DFT results

elpasolite InAgCs2Cl6 | PET-OMAD-S (machine-learned potential) | lowest zone-center optical phonon frequency (negative if imaginary) 37.48 1/cm
PuSrLiCl6 (P-31c) | r2SCAN+U | saturation magnetisation μ_0M_s 0.23 T
Sr3Au4Ga2 (C2/m) | r2SCAN | C46 -4.4 GPa
ZnBiCsF6 (P-31c) | HSE06 | calculated minimum vertical gap between the valence and conduction bands 6.25 eV | calculated band gap including spin-orbit coupling 5.35 eV | calculated smallest direct gap including spin–orbit coupling (SOC) 5.48 eV
YTiTaO6 (P3) | HSE06, on the structure from r2SCANh | ion-clamped dielectric constant from the HSE06 hybrid functional 4.27
ZnV2O9P2 (Pnma) | r2SCAN+U | E_above_hull 56 meV atom⁻¹ | density 3.89 g/cm3
Mn2Pd7Au2 (Imm2) | r2SCAN | DOS at the Fermi level (SOC included) 0.33 per eV per atom
Rh3YSi2 (Imma) | r2SCAN | maximum ρλ over the transport axes 62.2 ×10⁻¹⁶ Ω m²